First-principles data

r²SCAN+rVV10 run on HfSn2S5Se in Cm finished: volume of the conventional unit cell = 423.0 Å³, number of atoms in the cell = 18